crystal  symmetry  theory  result  experiment
LiB  R-3m  r²SCAN+rVV10  E_form -0.19 eV atom⁻¹  -
BaSe  Cmcm  r²SCAN+rVV10  ρ 5.38 g/cm³; energy relative to competing phases 115 meV atom⁻¹; atomisation energy per atom 4.74 eV atom⁻¹  BaSe (Fm-3m): density = 4.937 g/cm³, cohesive energy = 186 kcal/mol (six-coordinate structure)
BeSnF₆  P2₁/c, no. 14  r²SCAN+rVV10  E_form -2.95 eV atom⁻¹  -
cubic barium fluoride  -  optB88-vdW  electron effective mass 0.48 m₀  -